Computed values

DFT (r2SCAN) predicts that Bi$_{13}$O$_{20}$ (I23) has a magnetic moment per atom of 0.03 μ_B/atom. r2SCAN+rVV10 shifted to the HSE06 gap predicts that ZnIn$_2$Te$_2$Se$_2$ (C2) has a calculated absorption onset energy minus bandgap of 0.23 eV, an energy at which direct absorption first reaches 10 per micrometre of 2.51 eV, a coefficient of direct absorption for 589 nm light of 3.9 per μm and an ideal solar cell efficiency for a 0.5 μm thick absorber with direct absorption only of 26.0 %. hybrid DFT (HSE06) predicts that KNaMg$_2$P$_2$ (P4mm) has a calculated min. direct gap of 2.19 eV and a calculated band gap with SOC of 2.17 eV. DFT (r2SCAN) predicts that YSiBO$_5$ (P3$_1$) (T = 300 K) has an intragranular κ$_{lat}$ along the a axis (grain size 100 nm) of 2.4 W m⁻¹ K⁻¹, a lattice contribution to the thermal conductivity along b within one grain of size 100 nm of 2.4 W m⁻¹ K⁻¹ and a lattice thermal conductivity κ$_L$ of an individual 100 nm crystallite along the c axis of 3.8 W m⁻¹ K⁻¹. DFT (r2SCAN) gives CaPd$_6$Au$_6$ (Immm) a CIELAB lightness of 79, an a* of 1, a CIELAB b* of 4 and a chroma (C*$_{ab}$) of 4. hybrid DFT (HSE06) gives a neutral Hf vacancy (next to 3 Se and 3 Te) in a sheet of Hf2PtSe3Te3 (27-atom cell) a calculated largest energy gap near the Fermi level of 0.574 eV and a calculated highest occupied to lowest unoccupied eigenvalue gap of 0.000 eV. r2SCAN with HSE06 band edges predicts that an O-site vacancy in orthorhombic LaLuO$_3$ (4c site (0.45, 0.25, 0.62), most favorable growth conditions for this defect) (remark: further charges may be stable) has a formation energy for E$_F$ in the middle of the band gap of -0.14 eV. hybrid DFT (HSE06) gives La$_2$HfO$_5$ (C2/c) an ε$_{inf}$ of 4.03, a real part of the refractive index of 2.01, a linear birefringence of 0.031, a below-bandgap Fresnel reflectance of 0.112 and an electronic dipole polarizability of 14.6 Å³ per formula unit. DFT (r2SCAN) predicts that Sc$_2$Pt$_4$AlGe (Amm2) has an interband ε$_2$ averaged over 800–2500 nm of 18. hybrid DFT (HSE06) predicts that HfTiGe$_2$O$_8$ (I$\bar{4}$m2) has a calculated energy band gap of 4.50 eV. DFT (r2SCAN) gives rock-salt LaO(1 0 0) surface (Fm$\bar{3}$m) a surface energy of 0.85 J m-2. DFT (PBEsol) predicts that In2SbAlAs4 (R3m) has a lowest zone-center optical phonon frequency (negative if imaginary) of 38.54 cm^-1. r2SCAN+rVV10 gives NaMoIn$_2$F$_6$ (Fm$\bar{3}$m) a magnetic moment per atom of 0.30 μ_B/atom. DFT (r2SCAN) predicts that Ta$_4$AlB (P4/mcc) has an absolute value of eQV_zz/h at the aluminum nucleus of 2.94 MHz, a highest NQR transition frequency for Al of 0.883 MHz, an EFG V$_{zz}$ (B) of 1.13 ×10²¹ V/m², a B quadrupolar asymmetry parameter η$_Q$ of 0.00, an absolute value of eQV_zz/h at the boron nucleus of 1.11 MHz and a highest NQR transition frequency for B of 0.554 MHz. r2SCAN+U and PBEsol+U gives quadruple perovskite YCu$_3$Fe$_4$O$_{12}$ (Im$\bar{3}$) a maximum polar-mode LO frequency ω$_{LO}$ of 611 cm^-1. HSE06 + spin-orbit coupling predicts that electrons in MoO3 (Cmcm) has a S at carrier concentration 1e+18 cm⁻³ and T = 900 K of -716 μV K⁻¹, a S at carrier concentration 1e+19 cm⁻³ and T = 900 K of -518 μV K⁻¹, a S at carrier concentration 1e+20 cm⁻³ and T = 900 K of -321 μV K⁻¹ and a S at carrier concentration 1e+21 cm⁻³ and T = 900 K of -130 μV K⁻¹. DFT (r2SCAN) predicts that SrCo$_2$SbN (Cmcm) has an EFG V$_{zz}$ (Sr) of -5.06 ×10²¹ V/m², a Sr quadrupolar asymmetry parameter η$_Q$ of 0.18, an absolute value of eQV_zz/h at the strontium nucleus of 37.3 MHz, a highest NQR transition frequency for Sr of 6.21 MHz, an EFG V$_{zz}$ (Co) of 7.46 ×10²¹ V/m² and a Co quadrupolar asymmetry parameter η$_Q$ of 0.31. DFT (r2SCAN) predicts that Ce$_2$In$_3$Ge$_3$ (Pmmm) has a ΔH$_f$ of -0.51 eV per atom. Meep, on r2SCAN predicts that Hf$_3$InB$_4$ (P$\bar{6}$m2) has a contrast for dense lines and spaces on the mask of 96.8 % and a mask ΔBF between two pitches of 5.7 nm. DFT (r2SCAN) predicts that VAlB4 (Immm) has a plasma frequency of 3.47 eV, a √⟨v_F²⟩ of 4.20 ×10⁵ m/s, a ρ·λ of 18.2 ×10⁻¹⁶ Ω m², a minimum plasma energy ħω_p of 3.23 eV, a maximum plasma energy ħω_p of 3.59 eV and a ρ × λ (best axis) of 17.8 ×10⁻¹⁶ Ω m². r2SCAN with HSE06 band edges predicts that H in an interstitial position in alpha-FeP$_4$ (P2$_1$/c) (at the chemical potential limit most favorable to the defect) has a defect formation energy ΔH$_D$,q (q = +1, E$_F$ = E$_V$) of 0.55 eV and a defect formation energy ΔH$_D$,q (q = -1, E$_F$ = E$_V$) of 3.40 eV. r2SCAN+rVV10 predicts that LaSe2 (P4/nmm) has a minimum Se–Se interatomic distance of 2.98 angstrom and a nearest-neighbour bond length d(La–Se) of 3.08 angstrom. r2SCAN+rVV10 predicts that BaAc$_2$I$_8$ (C2/m) has an average volume per atom of 44.1 Å^3/atom. Experiment gives CsBa2SnS4Cl (α, monoclinic) a band gap of 2.6 eV. r2SCANh gives CsBa$_2$SnS$_4$Cl (P2$_1$/c) (geometry from r2SCAN plus rVV10 nonlocal correlation) a calculated energy band gap of 3.79 eV.